Computed values

We ran r²SCAN+rVV10 on P42/mnm MoO2(100) on P42/mnm MgTa2O6(101) and found that its shortest nearest-neighbour distance across the interface is 1.89 Å and its interface dipole is 1.22 eV. We ran r²SCAN+rVV10 on Pm-3m YbIn(110) on F-43m InSb(110) and found that its shortest nearest-neighbour distance across the interface is 2.91 Å and its interface dipole is -0.54 eV. We ran r²SCAN+rVV10 on a Cu (111)/SmSI (0001) junction and found that its shortest nearest-neighbour distance across the interface is 2.83 Å and its interface dipole is 1.09 eV. When a hexagonal C (0001)/BiOI (001) junction is calculated with r²SCAN+rVV10, the shortest nearest-neighbour distance across the interface is 3.61 Å. When a Ta (110)/MgB7 (010) junction is calculated with r²SCAN+rVV10, the shortest nearest-neighbour distance across the interface is 2.40 Å and the interface dipole is 1.55 eV. We ran r²SCAN+rVV10 on a hexagonal La (0001)/BAs (111)B junction, fit 2 and found that its shortest nearest-neighbour distance across the interface is 3.08 Å. When a Hf2S (0001)/Cr2O3 (0001) junction is calculated with r²SCAN+rVV10, the shortest nearest-neighbour distance across the interface is 2.19 Å and the interface dipole is 2.24 eV. When P42/mnm TaO2(101) on Pm-3m KMnF3(111) is calculated with r²SCAN+rVV10, the shortest nearest-neighbour distance across the interface is 2.04 Å and the interface dipole is -0.12 eV. When Fm-3m NbN(100) on Fd-3m C(100) is calculated with r²SCAN+rVV10, the shortest nearest-neighbour distance across the interface is 1.51 Å and the interface dipole is -3.01 eV. We ran r²SCAN+rVV10 on Pm-3m CoGa(110) on R-3m KNdTe2(0001) and found that its shortest nearest-neighbour distance across the interface is 3.22 Å and its interface dipole is 2.57 eV. We ran r²SCAN+rVV10 on a Nb3Pt (111)/Cu3PSe4 (010) junction and found that its shortest nearest-neighbour distance across the interface is 2.55 Å and its interface dipole is -0.94 eV. We ran r²SCAN+rVV10 on an Ag (111)/AlAsO4 (0001) junction and found that its shortest nearest-neighbour distance across the interface is 2.32 Å and its interface dipole is -0.261 eV. We ran r²SCAN+rVV10 on a Cu3Al (001)/Y6WO12 (10-11) junction and found that its shortest nearest-neighbour distance across the interface is 1.83 Å and its interface dipole is 3.32 eV. We ran r²SCAN+rVV10 on a ScB2 (10-11)/trigonal GeO2 (10-11) junction and found that its shortest nearest-neighbour distance across the interface is 1.55 Å and its interface dipole is -0.599 eV. When a Ti5Se4 (110)/InGaN2 (110) [wurtzite (10-10)] junction is calculated with r²SCAN+rVV10, the shortest nearest-neighbour distance across the interface is 1.91 Å and the interface dipole is -0.536 eV. When Fm-3m Cu(110) on R-3m LaSb5O12(10-14) is calculated with r²SCAN+rVV10, the shortest nearest-neighbour distance across the interface is 1.96 Å and the interface dipole is -0.438 eV. When a NbAs (001)/Ni3C (10-14) junction is calculated with r²SCAN+rVV10, the shortest nearest-neighbour distance across the interface is 2.19 Å. When a RuO2 (110)/K2PdCl6 (100) junction is calculated with r²SCAN+rVV10, the shortest nearest-neighbour distance across the interface is 2.31 Å and the interface dipole is 0.56 eV. We ran r²SCAN+rVV10 on a Cu2SnTe3 (010)/Ca2Ta2O7 (110) junction and found that its shortest nearest-neighbour distance across the interface is 1.98 Å and its interface dipole is 0.19 eV. We ran r²SCAN+rVV10 on a PtSi (101)/LaTaO4 (100) junction and found that its shortest nearest-neighbour distance across the interface is 1.65 Å and its interface dipole is 0.69 eV. When an IrSi (101)/TeO3 (0001) junction is calculated with r²SCAN+rVV10, the shortest nearest-neighbour distance across the interface is 1.62 Å. When an IrP3 (100)/AlInAs2 (001) [zincblende (100)] junction is calculated with r²SCAN+rVV10, the shortest nearest-neighbour distance across the interface is 2.31 Å. We ran r²SCAN+rVV10 on a MnGa (001)/NaCl (100) junction and found that its shortest nearest-neighbour distance across the interface is 3.42 Å. When a NbPd3 (001)/Cu2CdGeSe4 (001) junction is calculated with r²SCAN+rVV10, the shortest nearest-neighbour distance across the interface is 2.55 Å and the interface dipole is -0.224 eV. We ran r²SCAN+rVV10 on C2/m Nb6C5(021) on F-43m ZnSe(110) and found that its shortest nearest-neighbour distance across the interface is 2.01 Å and its interface dipole is -1.15 eV. We ran r²SCAN+rVV10 on a Pt3Ge (112)/MoO3 (100) junction and found that its shortest nearest-neighbour distance across the interface is 2.02 Å and its interface dipole is -1.54 eV. When P63/mmc Zn(0001) on Fm-3m Rb2Te(111) is calculated with r²SCAN+rVV10, the shortest nearest-neighbour distance across the interface is 3.01 Å and the interface dipole is 2.48 eV. When a LaOCl (001)/SiO2 (100) [P41212] junction is calculated with r²SCAN+rVV10, the shortest nearest-neighbour distance across the interface is 2.06 Å. When Fm-3m Fe3Si(111) on R3m InSe(0001) is calculated with r²SCAN+rVV10, the shortest nearest-neighbour distance across the interface is 2.38 Å and the interface dipole is -1.57 eV. When a Ru (0001)/InS (010) junction is calculated with r²SCAN+rVV10, the shortest nearest-neighbour distance across the interface is 2.31 Å and the interface dipole is -0.112 eV. We ran r²SCAN+rVV10 on a PtSe2 (0001)/ZnSiAs2 (110) junction and found that its shortest nearest-neighbour distance across the interface is 2.57 Å and its interface dipole is 0.21 eV. We ran r²SCAN+rVV10 on an In (001)/MgTa2O6 (100) junction and found that its shortest nearest-neighbour distance across the interface is 2.42 Å and its interface dipole is -0.747 eV.